Calculated properties

crystal; space group; case; method; remark; result
monoclinic HfO2; -; vacancy–Ti complex (V_Hf–Ti_Hf); PBE0; "Ti_Hf–v_Hf(-4) may not be converged; some electrons of Ti_Hf–v_Hf(-5) may be the host's own; Ti_Hf–v_Hf(-5) may not be converged; Ti_Hf–v_Hf can rearrange into a lower defect"; transition level above valence band (-4/-5) 5.37 eV
Ba5Re3O15Cl; P63cm; O vacancy, Wyckoff 12d, x = 0.13, y = 0.39, z = 0.94; DD-RSH-CAM; further charges may be stable; "transition level above valence band (+2/+1) 3.09 eV; transition level below conduction band (+2/+1) 2.63 eV; transition level above valence band (+1/0) 4.19 eV; transition level below conduction band (+1/0) 1.53 eV"
ZrSiO4; I41/amd; La–Al complex (La_Zr–Al_Si); hybrid DFT (HSE06); -; "transition level above valence band (-1/-2) 1.07 eV; transition level below conduction band (-1/-2) 5.38 eV"
gallium aluminum antimonide GaAlSb2; I-42d; native Al interstitial; r2SCAN+rVV10 with HSE06 band edges; -; "transition level above valence band (+1/0) 1.40 eV; transition level below conduction band (+1/0) 0.01 eV"
lead zirconium titanium oxide Pb4Zr3TiO12; P1; N-on-O substitution, Wyckoff position 1a (0.03, 0.38, 0.02); hybrid DFT (HSE06); further charges may be stable; "transition level above valence band (+3/-1) 1.35 eV; transition level below conduction band (+3/-1) 2.62 eV"
corundum (Al2O3); -; Cu–Mg complex (Cu_i–Mg_Al); PBE0; Mg_Al–Cu_i can rearrange into a lower defect; transition level above valence band (+1/0) 3.65 eV
Bi3SbTe6; R-3m; Br-on-Te substitution, Wyckoff position 3a (0, 0, 0); DD-RSH-CAM; further charges may be stable; "transition level above valence band (+1/0) 0.55 eV; transition level below conduction band (+1/0) 0.00 eV"
chalcopyrite-type ZnSnSb2; -; Sn antisite on the Zn site; r2SCAN+rVV10 with HSE06 band edges; further charges may be stable; "transition level above valence band (+2/+1) 0.53 eV; transition level below conduction band (+2/+1) 0.04 eV"
calcium titanium oxide Ca2TiO4; Pnma; Ca vacancy, Wyckoff position 4a (0, 0, 0); r2SCAN with HSE06 band edges; further charges may be stable; "transition level above valence band (-1/-2) 2.08 eV; transition level below conduction band (-1/-2) 3.75 eV"
CuHg2AlTe4; Pmn21; La on Hg's site; r2SCAN+rVV10 with HSE06 band edges; -; "transition level above valence band (+1/-1) 0.79 eV; transition level below conduction band (+1/-1) 0.22 eV"
α-quartz SiO2; -; K–Mg complex (K_i–Mg_Si); PBE0; "the host may rearrange around Mg_Si–K_i(-3); Mg_Si–K_i(-3) may not be converged; at or just beyond a band edge in HSE06"; "transition level above valence band (-1/-3) 8.27 eV; transition level below conduction band (-1/-3) 0.28 eV"
Y(SeO3)F; P21/m; C-on-O substitution, Wyckoff position 2e at (0.08, 0.25, 0.48); r2SCAN with HSE06 band edges; further charges may be stable; "transition level above valence band (+1/0) 1.21 eV; transition level below conduction band (+1/0) 4.29 eV; transition level above valence band (0/-2) 3.32 eV; transition level below conduction band (0/-2) 2.18 eV"
silver phosphide AgP15; P-1; O-on-P substitution, site multiplicity 2, Wyckoff letter i, coordinates 0.37, 0.55, 0.63; DD-RSH-CAM; -; "transition level above valence band (+1/-1) 1.33 eV; transition level below conduction band (+1/-1) 0.34 eV"
Ga2Si2O7; P21/c; Sn-on-Ga substitution; hybrid DFT (HSE06); further charges may be stable; "transition level above valence band (+1/-1) 4.46 eV; transition level below conduction band (+1/-1) 1.37 eV"
wurtz-kesterite Cu2ZnSiS4; -; F-on-S substitution, Wyckoff position 2a (0.62, 0.14, 0.99); r2SCAN with HSE06 band edges; -; "transition level above valence band (+1/-1) 1.93 eV; transition level below conduction band (+1/-1) 1.13 eV"
hafnium palladium aluminum antimonide Hf2Pd2AlSb; I-42d; Sn-on-Sb substitution; r2SCAN with HSE06 band edges; -; "transition level above valence band (0/-1) 0.05 eV; transition level below conduction band (0/-1) 0.64 eV"